Computed values

- LiSmS2 (lithium samarium sulfide) [R-3m, #166]: r2SCAN+rVV10 (remark: 4f moments left out) total magnetic moment 0.00 μB per formula unit
- Mn2Cr4SeS7 [R3m]: r²SCAN magnetic moment 12.00 μB/formula unit
- Mg4MnO5 (magnesium manganese oxide) [R-3m, #166]: PBEsol+U (remark: other calculations of this phase find no net moment) total spin moment 5.0 μB per formula unit
- Y4ZrSi3 (yttrium zirconium silicide) [P-31m, #162]: r²SCAN total spin moment per formula unit 0.14 μB
- Fe-Ni compound FeNi [Pm-3m, #221]: GGA-PBEsol magnetic moment 3.47 μB per formula unit
- MnMgGe (manganese magnesium germanide) [I4mm, #107]: r²SCAN (remark: another spin order may be lower) net moment per formula unit 2.97 μB
- Mn2NF [Pna21, #33]: r²SCAN magnetic moment 0.00 μB/formula unit
- VSi [P213]: r²SCAN M_tot per f.u. 0.00 μ_B